[r2SCAN] triclinic Nb3O24Y11 [P1, No. 1] (remark: without LO-TO splitting): highest phonon wavenumber at q = 0 (without LO–TO splitting) = 783 cm-1
[r2SCAN] Mg3SeO6 [R-3] (remark: without LO-TO splitting): highest phonon wavenumber at q = 0 (without LO–TO splitting) = 772 cm-1
[r2SCAN] orthorhombic CdSeTeZn [I212121, No. 24], at 8 GPa (remark: without LO-TO splitting): highest phonon wavenumber at q = 0 (without LO–TO splitting) = 249 cm-1
[r2SCAN] rhombohedral FHfN [R-3m, No. 166] (remark: without LO-TO splitting): highest phonon wavenumber at q = 0 (without LO–TO splitting) = 623 cm-1
[r2SCAN] half-Heusler BiCoZr (remark: without LO-TO splitting): highest phonon wavenumber at q = 0 (without LO–TO splitting) = 218 cm-1
[MACE-MPA-0 (machine-learned potential)] W4Ru [I4/mmm] (remark: without LO-TO splitting): highest phonon wavenumber at q = 0 (without LO–TO splitting) = 155 cm-1
[vdW-DF2] rhombohedral Al5PSb4 [R3m, No. 160] (remark: without LO-TO splitting): highest phonon wavenumber at q = 0 (without LO–TO splitting) = 385 cm-1
[PET-OMAD-S (machine-learned potential)] rhombohedral As2Li4Sr [R-3m, No. 166] (remark: without LO-TO splitting): highest phonon wavenumber at q = 0 (without LO–TO splitting) = 422 cm-1